Q: What does r2SCAN+rVV10 with HSE06 band edges give for Aea2 Si2CN4(100) on P3121 GeO2(10-11)?
A: The valence offset (film less substrate) is 2.03 eV and the conduction offset (film less substrate) is 2.36 eV.

Task: estimate the r2SCAN+rVV10 with HSE06 band edges result for Fm-3m RbCl(100) on I4/mmm Rb2CaH4(001).
Answer: valence offset (film less substrate) -1.63 eV and conduction offset (film less substrate) 0.239 eV

Q: What does r2SCAN+rVV10 with HSE06 band edges give for an I-42d MgGeAs2(100)/P-4m2 AlInP2(001) [zincblende (100)] stack, fit 4 (remark: not checked against measurements)?
A: The valence offset (film less substrate) is 0.36 eV and the conduction offset (film less substrate) is -0.31 eV.

Q: What does r2SCAN+rVV10 with HSE06 band edges give for a Pnma MgB4(001)/Fdd2 PdF4(010) stack?
A: The valence offset (film less substrate) is 2.76 eV and the conduction offset (film less substrate) is 0.476 eV.